Simulation summary

antiperovskite La3InN (Pm-3m) | DFT (PBEsol) | unit cell volume (Z = 1) 129.8 Å³
Ba2SrZr3O9 (barium strontium zirconium oxide) (No. 123) | MACE-MPA-0 (machine-learned potential) | unit cell volume (15 atoms) 228.1 Å³ | volume per atom 15.20 Å³
ScLuO3 (scandium lutetium oxide) (No. 167) | SevenNet-0+D3(BJ) (machine-learned potential) | cell volume V (hexagonal axes) 392.3 Å³ | number of formula units Z 6
C5H5CuIN3O2 (P21/c) | r²SCAN+rVV10 | cell volume (Z = 4) 809.2 Å³
ε-TeI4 | r²SCAN+D3(BJ) | cell volume V (80 atoms) 3420 Å³
hcp Ag | SevenNet-0 (machine-learned potential) | volume of the conventional unit cell 36.19 Å³ | number of atoms in the cell 2
Cd4S3Se (No. 38) | Stillinger-Weber (force field) | unit-cell volume 408.4 Å³ | number of formula units Z 2
Ba3AgZnP3 (barium silver zinc phosphide) (No. 11) | r²SCAN+rVV10 | volume of the conventional unit cell 446.9 Å³ | number of atoms in the cell 16
La4Y4BiSb3 (I4mm) | hybrid DFT (HSE06) | conventional cell volume 756.0 Å³ | number of atoms in the cell 24 | volume per atom 31.50 Å³
Bi2GeS4 (R-3m) | vdW-DF3-opt2 | cell volume (hexagonal axes, 21 atoms) 508.4 Å³
TiPtSe4 (titanium platinum selenide) (No. 12) | rev-vdW-DF2 | cell volume (Z = 2) 261.0 Å³
GeSi3O8 (No. 12) | PET-OMAD-S+D3(BJ) (machine-learned potential) | unit cell volume 195.0 Å³ | number of formula units Z 2